DFT results

According to HSE06 hybrid DFT, ZrV3O9 (C2/c) has a theoretical minimum direct band gap of 1.31 eV.
At the r2SCAN + SOC level, Pd9NbTi2 (P4/mmm) shows an orbital moment per Nb atom (M ∥ c) of -0.030 μ_B and a niobium orbital moment m_orb for S ∥ a of -0.025 μ_B.
According to r2SCAN with HSE06 band edges, a missing Cu atom in ordered CuIn0.5Ga0.5S2 (I-4) (Wyckoff 2a (0, 0, 0), at the chemical potential limit that most favors the defect) has a formation energy with the Fermi level at midgap of 0.06 eV.
According to r2SCAN+rVV10, CuH3IO6·H2O (P2_12_12_1) has an effective mass of electrons along the crystallographic a axis of 4.2 m0 and an electron effective mass along c of 15 m0.
According to r2SCAN+rVV10 shifted to the HSE06 gap, CrAgP2Se6 (C2) has a long-wavelength index of refraction of 3.00, an optical dielectric constant of 9.01, an index of refraction n for 589 nm light of 3.47, a Δn (long-wavelength limit) of 0.600, an optical birefringence at 589 nm of 0.929 and an absorption threshold for vertical transitions at α = 1 μm⁻¹ of 1.62 eV.
According to r2SCAN+rVV10, C14H15NO6 (P-1) has a number of electrons in occupied 2p states per N atom of 1.9 and a mean energy of the filled nitrogen 2p states measured from the valence band edge of -7.65 eV.
At the r2SCAN + SOC level, IrNiFeMo (I-4m2) shows a magnetization due to electron spin of 0.61 T.
According to r2SCAN meta-GGA, Sr2Nb2O7 (Cmcm) has an elastic stiffness constant C44 of 34.1 GPa, an elastic stiffness constant C55 of 102 GPa and an elastic stiffness constant C66 of 67.3 GPa.
According to r2SCAN+U, double perovskite CoCa2TeO6 has a theoretical bandgap energy of 2.78 eV.
According to r2SCAN+rVV10, PuK2Br4Cl2 (C2/m) has a m_h* (5° from c) of 1.7 m0, an effective hole mass parallel to b of 12 m0 and a hole effective mass at 5° from the a* axis of 16 m0.
According to an estimate of Ce³⁺'s light (r2SCAN+U ΔSCF and a learned potential's force constants, scaled to measurement), Mg7CaO8 (Fm-3m) has a predicted energy of the 5d–4f luminescence of Ce³⁺ of 2.58 eV.
According to r2SCAN meta-GGA, Pd7CoLa8As8 (P-6m2) (treated as non-magnetic) has a volume of 22.2 Å^3/atom.